Ta₅AgIn₄ (#123) / PBEsol / volume of the conventional unit cell: 185.3 Å³ / number of atoms in the cell: 10
Ti4InAs3 (P63/mmc) / PBEsol / volume of the conventional unit cell (16 atoms): 285.3 Å³ / volume per atom: 17.83 Å³